Calculated properties

Task: estimate the r2SCAN result for Hg3Zn4Te7 in Cm.
Answer: unit cell volume (28 atoms) 876.5 Å³ and volume per atom 31.30 Å³